CuZn$_{2}$As$_{2}$O$_{8}$ [No. 2]; r2SCAN+U; free path beyond which half of the heat is carried at 300 K by the Boltzmann equation in r2SCAN+U: 34.5 nm; share of the heat-carrying phonons' scattering that is by four-phonon collisions at 300 K by the Boltzmann equation in r2SCAN+U: 8.0 %; share of the lattice thermal conductivity in r2SCAN+U at 300 K that is left in grains of 50 nm: 58.1 %